At the HSE06 level, Mg2NiAg (Fm-3m) shows a bulk modulus K of 77 GPa.
At the PET-OMat-S (machine-learned potential) level, YTi3 (Cmcm) shows a bulk modulus K of 73 GPa.
According to r²SCAN+rVV10, C2H6NI2 (P-1) has a bulk modulus K of 14 GPa.
According to r2SCAN, CrFeRh2 (I4/mmm) has a bulk modulus K of 206 GPa.
At the r²SCAN+rVV10 level, SrAu2 (Imma) shows a bulk modulus K of 68 GPa.
According to PBEsol, Cd2MnSe3 (P63mc) (remark: not the ground state) has a bulk modulus K of 53 GPa.
At the r²SCAN+rVV10 level, TaNb2Bi (P4/nmm) shows a bulk modulus K of 81 GPa.
At the r2SCAN level, NiRh3 (I4/mmm) shows a bulk modulus K of 257 GPa.
At the r2SCAN level, Dy5Mg24 (I-43m) shows a bulk modulus K of 42 GPa.
According to r2SCAN, MnTaO4 (P21/c) has a bulk modulus K of 212 GPa.
At the r²SCAN+rVV10 level, HfWSeTe3 (Pm) shows a bulk modulus K of 33 GPa.
According to r2SCAN, Pt5Cu (I4/mmm) has a bulk modulus K of 255 GPa.
At the PET-MAD-S 1.6 (machine-learned potential) level, ordered Cs0.75Rb0.25F (Im-3m) shows a bulk modulus K of 31 GPa.
At the r2SCAN level, Ac2MoO5 (Pnma) shows a bulk modulus K of 98 GPa.
At the r²SCAN+rVV10 level, C9H7N5 (P-1) shows a bulk modulus K of 14 GPa.
According to r2SCAN, Fe3Ni (P4/mmm) has a bulk modulus K of 186 GPa.
According to r²SCAN+rVV10, BiIn3Te4 (Immm) has a bulk modulus K of 47 GPa.
According to r2SCAN, La2Fe3O7 (P21) has a bulk modulus K of 108 GPa.
According to r2SCAN, ordered Hf0.5Zr0.5O2 (Cmmm) has a bulk modulus K of 220 GPa.
At the r²SCAN+rVV10 level, Na2SnSe3 (Cc) shows a bulk modulus K of 20 GPa.
At the r2SCAN level, AlTa7N8 (Fm-3m) shows a bulk modulus K of 338 GPa.
According to r2SCAN, TaNi3 (P21/m) has a bulk modulus K of 244 GPa.
At the PBEsol level, TiNbMn4 (P63mc) shows a bulk modulus K of 254 GPa.
According to r2SCAN, RbLiScIn3Te6 (R3m) has a bulk modulus K of 37 GPa.